DFT results

formula, symmetry, system, theory, remark, result, experiment
Cs2PoS2, Cmc2_1, -, r²SCAN+rVV10 shifted to the HSE06 gap, -, computed E_onset − Eg 0.08 eV; direct-transition absorption onset at α = 10 × 10⁴ cm⁻¹ 2.04 eV; absorption coefficient at 589 nm from direct transitions 9.3 per μm; limiting efficiency of a 0.5-micrometre-thick solar cell based on the direct absorption spectrum 26.2 %, -
HfPbS3, Cmcm, (001) facet, r²SCAN+rVV10, -, surface energy per unit area 0.58 J/m^2, -
IrPt2Se6, C2/m, -, r²SCAN+rVV10, -, elastic constant C46 19.4 GPa, -
Au2HgTh, Fm-3m, -, r2SCAN, -, unscreened Drude plasma energy 6.05 eV; lowest plasmon energy 12.18 eV; plasmonic quality factor −ε1/ε2 at 633 nm 1.2; percentage of solar radiation absorbed by an opaque slab 32 %; daylight transmittance of a 10 nm film 51 %; absorptive part ε2 of the interband dielectric function averaged from 800 to 2500 nm 37, -
Cs2O4RbTc, I-42m, -, rSCAN, doubtful: it includes the strain energy of another functional's geometry, "energy of mixing ΔE_mix (reference states: Cs3TcO4 and Rb3TcO4, both in space group I-42m) 16.24 meV per atom", -
AgCuTe3Zr, C2/m, electrons in the conduction band, HSE06 + spin-orbit coupling, -, Seebeck coefficient α for a doping density of 1e+18/cm³ at 900 K 14 μV K⁻¹; Seebeck coefficient α for a doping density of 1e+19/cm³ at 900 K -297 μV K⁻¹; Seebeck coefficient α for a doping density of 1e+20/cm³ at 900 K -263 μV K⁻¹; Seebeck coefficient α for a doping density of 1e+21/cm³ at 900 K -87 μV K⁻¹, -
AuF6Sb, Fm-3m, -, HSE06, -, computed lowest direct band-gap energy E_dir 1.861 eV, -
O4SiZn2, Pnma, -, HSE06, -, computed VBM–CBM gap 4.68 eV, "O4SiZn2 (willemite, R-3): band gap = 5.4 eV"
PRhZr, Pnma, -, r2SCAN, -, "direction-averaged coefficient of linear thermal expansion (CLTE) at 300 K 8.6 ppm/K; mean coefficient of linear thermal expansion from 300 to 1000 K 9.2 ppm/K; αL (full QHA, 300 K) 9.1 ppm/K; Gruneisen constant at 300 K 2.17; isochoric temperature derivative of pressure at 300 K 5.3 MPa/K; ΔVZP/V_static 0.42 % of volume", -
Au2Br5Li, P1, -, r²SCAN+rVV10, -, energy above the ground-state hull 90 meV per atom; atomisation energy per atom 2.56 eV atom⁻¹; mass per unit volume 5.61 g/cm³; ΔEf with SOC -0.471 eV atom⁻¹, -
CoFeGa, I4mm, "(001) facet, Fe-terminated, with Co beneath and, on the other side, Ga-terminated, with Co beneath", r2SCAN, -, average surface formation energy 1.80 J/m^2; tensile surface stress averaged over both faces and all in-plane directions 1.3 N/m, -
ReS3SeW, P3m1, -, r²SCAN+D3(BJ), -, mass per unit volume 8.110 g/cm³; ⟨dNN⟩ 2.418 Å; a 3.233 Å; cell length c 24.67 Å; Re-site bond length averaged over the 6 nearest neighbours 2.389 Å, -